DFT results

LDA run on monoclinic C6H4INO [P21] finished: electron effective mass m* = 2.59 m0
r2SCAN, with independent particles run on tetragonal Pd6GaAl [P4/mmm] finished: 365 nm k value of the film = 2.93, Re(ñ) of the film at 365 nm = 1.64
r2SCAN+rVV10 run on Pm-3m HoTl(111) on P21/c ZrO2(110) (remark: this method failed a lab check: work of separation) finished: interface separation energy = 1.87 J m-2
r2SCAN run on orthorhombic TaNbC [Pnma] finished: interband contribution to ε2 at 0.5 eV = 55, interband contribution to ε2 at 0.75 eV = 44, interband contribution to ε2 at 1 eV = 38, interband contribution to ε2 at 1.25 eV = 32, interband contribution to ε2 at 1.5 eV = 29, interband contribution to ε2 at 2 eV = 23
r2SCAN+rVV10 shifted to the HSE06 gap run on orthorhombic Ag3NbTe2S2 [Cmm2] finished: long-wavelength index of refraction = 2.64, high-frequency relative permittivity = 6.95, real part of the complex refractive index at 589 nm = 3.07, double refraction at long wavelengths = 0.158, birefringence Δn at 589 nm = 0.424, threshold energy for direct absorption of 1 per micrometer = 2.20 eV
r2SCAN and r2SCAN+rVV10 run on orthorhombic HfSnTe4 [Cmc21] finished: static dielectric constant ε0 = 16.4
r2SCAN run on tetragonal ThGeSe [I4/mmm] finished: principal EFG component Vzz at the Th site = 3.54 ×10²¹ V/m², thorium electric field gradient (EFG) asymmetry parameter = 0.00, Th NQCC (absolute value) = 266 MHz, Th NQR frequency ν_NQR (highest line) = 79.8 MHz, principal EFG component Vzz at the Ge site = -20.9 ×10²¹ V/m², germanium electric field gradient (EFG) asymmetry parameter = 0.60
HSE06 with spin–orbit coupling run on Al0.6875Ga0.3125As0.4375P0.5625/GaAsP (P content 56.25%) heterostructure on a (001) In0.125Ga0.875P substrate finished: conduction-band offset (second layer minus the first layer) = 0.400 eV, valence-band offset (first layer minus the second layer) = -0.388 eV, calculated band gap Eg of the first layer = 1.956 eV, calculated band gap Eg of the second layer = 1.968 eV
r2SCAN run on monoclinic K2Pd(NO3)4 [P21/c] finished: n-type DOS effective mass = 27 m0, 300 K effective density of conduction-band states NC = 3.5e+21 cm^-3, gap to the next-higher conduction band = 0.00 eV, valence-band density-of-states effective mass = 28 m0, NV (300 K) = 3.7e+21 cm^-3, energy offset between the first and second valence bands = 0.00 eV
r2SCAN+U run on monoclinic Li3Ni2SbO6 [C2/m], at T = 300 K finished: lattice thermal conductivity (kL) = 4.8 W/(m K), lattice contribution to thermal conductivity in the isotopically pure limit = 4.8 W/(m K), lattice thermal conductivity at a crystallite size of 100 nm = 3.5 W/(m K), phonon thermal diffusivity = 1.4 mm²/s, volumetric heat capacity at constant volume = 3.42 MJ/(m³ K), specific-heat-weighted anharmonic phonon linewidth in percent of frequency = 4.8
r2SCAN run on C40 NbSi2 [P6422] finished: volumetric mass density = 5.667 g cm⁻³, ⟨dNN⟩ = 2.576 angstrom, lattice parameter a = 4.796 angstrom, c-axis length = 6.578 angstrom, mean Nb-site bond distance (CN = 10) = 2.707 angstrom; vs measured: density = 5.7 g/cm³ (hexagonal, 298 K), a = 4.79, c = 6.58 Å (C40)
r2SCAN run on monoclinic AgMgZnF6 [C2/c] (remark: without LO-TO splitting) finished: highest Γ-point phonon frequency = 499 cm^-1